* orthorhombic KLaRe2O6 [Pmn2_1, no. 31]: DFT-HSE06 total spin moment 0.00 μB/formula unit
* half-Heusler ZrNiSn [F-43m, no. 216]: r2SCANh magnetic moment 0.00 μB/formula unit
* orthorhombic La2SiP [Cmcm, no. 63]: DFT-r2SCAN magnetic moment per formula unit 0.00 μB
* monoclinic PdNi2 [C2/m, no. 12]: PBEsol+SOC (remark: another spin order may be lower) total magnetic moment 1.68 μB/formula unit
* rhombohedral NdZnPO [R-3m, no. 166]: BEEF-vdW (remark: other calculations of this phase find no net moment) magnetic moment 3.00 μB per formula unit
* trigonal YCu2ScSe4 [P3m1, no. 156]: DFT-HSE06 total magnetic moment 0.00 μB/formula unit
* hexagonal Cr2PAs [P-6m2, no. 187]: DFT-PBE (remark: another spin order may be lower) net moment 4.39 μB/formula unit
* cubic KNa2BiTe3 [P2_13, no. 198]: r2SCAN+rVV10 total magnetic moment per formula unit 0.00 μB
* cubic Sr3MgO [Pm-3m, no. 221]: r2SCAN+rVV10 (remark: the magnetic order is undecided) net moment 0.34 μB/formula unit
* rhombohedral La2MgNiO6 [R-3, no. 148]: r2SCAN+U+rVV10 magnetic moment 0.00 μB per formula unit
* Mn3Sn [Fm-3m]: r2SCAN+rVV10 (remark: not the ground state) magnetic moment per formula unit 10.95 μB
* half-Heusler LiGaSn: r2SCAN+rVV10 net moment per formula unit 0.00 μB
* tetragonal Sc5Co4Sb [P4/mmm, no. 123]: mBEEF (remark: another spin order may be lower) total spin moment per formula unit 1.35 μB
* orthorhombic BiGa3O6 [Pbcm, no. 57]: r2SCAN+rVV10 magnetic moment 0.00 μB per formula unit
* tetragonal NbZn2Al [P4/mmm, no. 123]: DFT-r2SCAN magnetic moment 0.00 μB per formula unit
* tetragonal Hf2Os2Ir4B [I4/mmm, no. 139]: DFT-r2SCAN net magnetic moment 0.00 μB per formula unit
* hexagonal Gd6FeBi2 [P-62m, no. 189]: DFT-r2SCAN net moment per formula unit 46.05 μB
* beta-BeO: DFT-r2SCAN magnetic moment per formula unit 0.00 μB
* tetragonal SrFe2P2 [I4/mmm, no. 139]: r2SCAN+rVV10 magnetic moment per formula unit 0.00 μB
* rhombohedral MgVI4 [R-3m, no. 166]: rVV10 total magnetic moment 3.0 μB/formula unit
* Sc6O4Se5 [C2/m]: r2SCAN+rVV10 magnetic moment 0.00 μB/formula unit
* cubic KPt2 [Fd-3m, no. 227]: DFT-PBE net moment 0.00 μB/formula unit
* monoclinic V2Hf2O7 [C2/m, no. 12]: MS0 (remark: another spin order may be lower) net moment per formula unit 4.00 μB
* tetragonal FeF3 [P4_12_12, no. 92]: r2SCAN+U total magnetic moment 0.00 μB/formula unit